Computed values

We ran DFT (LDA) on trigonal ditantalum nitride in P3̄1m, trigonal and found that its unit cell volume (9 atoms) is 115.6 Å³.